DFT results

tetragonal Sr2RhAg intermetallic (P4/mmm, No. 123) / r2SCAN / energy of formation -0.2 eV/atom
monoclinic AlGa3SiO8 (Cm, No. 8) / r2SCAN / mean electronic relative permittivity 3.324 / long-wavelength refractive index (mean over directions) 1.823
orthorhombic Y6CdSi2 (yttrium cadmium silicide) (Immm, No. 71) / r2SCAN / computed band gap 0.0 eV
Cu (Fm-3m) / AM05 / isotropic shear modulus 60.9 GPa / isotropic Young's modulus 163 GPa / isotropic Poisson's ratio 0.337 / elastic constant C11 208 GPa / elastic constant C12 146 GPa / elastic constant C13 146 GPa; vs measured: shear modulus = 45 GPa (approximate), Young's modulus = 129.8 GPa (298 K, OFHC grade), Poisson's ratio = 0.35 (annealed), C11 = 176.2 GPa (single crystal, extrapolated to 0 K), C12 = 121.4 GPa (A1, single crystal, 298 K, adiabatic)
Li4Ca(BO3)2 (Pnnm), Ca on Li's site, site 4g at 0.17 0.45 0 / r²SCAN with HSE06 band edges / emission width at 300 K (hole capture at charge 0) 0.98 eV
Mg30MnNbO32 (P4/mmm) / r²SCAN+U shifted to the HSE06 gap / computed onset above band gap 1.10 eV / onset of direct absorption at 10 per μm 6.51 eV / direct absorption at 589 nm 0.00 per μm / efficiency of an ideal solar cell 0.5 μm thick by direct absorption 0.6 %
Nb3S4 (P-3m1) / r²SCAN+rVV10 / volume 17 Å³/atom
orthorhombic BaSbO2Cl (Cmcm, No. 63), Cl-on-O antisite defect / HSE06 (remark: further charges may be stable) / transition level above valence band (+1/-1) 3.07 eV / transition level below conduction band (+1/-1) 0.91 eV
NiPd4Cu3 (P4/mmm) / r2SCAN / bulk modulus 173 GPa
zinc-blende GaAs (F-43m), As vacancy / HSE06 (remark: v_As can rearrange into a lower defect) / net spin moment (charge +3) 0 μB / net spin moment (charge +1) 0 μB / net spin moment (charge -1) 0 μB
Sr2Pb2ErCu3O8 (P4/mmm) / r2SCAN / density 7.88 g/cm³
NH4OsCl6 (P-1) / r²SCAN+rVV10 / mean Bader basin volume (N) 14.8 Å³ / mean Bader basin volume (H) 3.0 Å³ / mean Bader basin volume (Os) 12.9 Å³ / mean Bader basin volume (Cl) 27.1 Å³
HgZnSSe (Cm) / HSE06 / energy of formation -0.6 eV/atom
orthorhombic Ba2YCr3O7 (barium yttrium chromium oxide) (Pmmm, No. 47) / HSE06 / electronic permittivity 5.66 / refractive index 2.38 / birefringence 0.383 / reflectance below the gap 0.166 / electronic polarisability 25.4 Å³ per formula unit
trigonal PbCuO2 (lead copper oxide) (P-3m1, No. 164) / r²SCAN+U+rVV10, by a search for non-collinear orders / net moment with spins free to turn 0.00 μB per formula unit
InGa3P3Bi (R3m) / PET-OMAD-S (machine-learned potential) / lowest optical phonon at the zone centre (negative if imaginary) 33.00 cm⁻¹
tetragonal BaCa2Ti2H14 (barium calcium titanium hydride) (I4/mmm, No. 139) / r2SCAN / energy of formation -0.6 eV/atom
beta-gallium oxide, C substituting for O next to F substituting for O / HSE06 (remark: C_O–F_O(+5) may not be converged) / net spin moment (charge +5) 0 μB
Ra3TiS5 (I4/mcm) / HSE06 / computed least direct gap 2.43 eV / computed band gap with spin-orbit coupling 2.44 eV / computed least direct gap with spin-orbit coupling 2.44 eV
P2Se5 (P21/c), on the r2SCAN+rVV10 structure / G0W0 from HSE06 / computed least direct gap 2.60 eV
rhombohedral YZnPTe (R-3m, No. 166) / LDA (remark: doubtful: it includes the strain energy of another functional's geometry) / energy of formation -0.9 eV/atom
monoclinic InB3P3As (Cm, No. 8), at 2 GPa / r2SCAN / lattice constant a 12.93 Å / lattice constant b 3.422 Å / lattice constant c 6.096 Å / density 4.317 g/cm³ / mean distance to the nearest neighbour 2.060 Å / shortest distance from B to its first shell of neighbours 1.946 Å
Ni6OF11 (Cm) / r²SCAN+U / mean Bader charge (Ni) 1.51 e / mean Bader charge (O) -0.78 e / mean Bader charge (F) -0.75 e
Y5NS4 (I4/mmm) / r2SCAN / permittivity at 633 nm (ε1) -5.3 / permittivity at 633 nm (ε2) 3.4